DFT results

GaCoHf4 (#124) by DFT (r2SCAN) -> ΔE_hull 51 meV atom⁻¹, cohesive energy E_c 5.82 eV per atom, density of states at the Fermi energy 1.17 per eV per atom, unrenormalised electronic heat capacity coefficient 16.56 mJ/(mol K²), volumetric mass density 12.4 g/cm^3, ΔE_f with SOC -0.327 eV per atom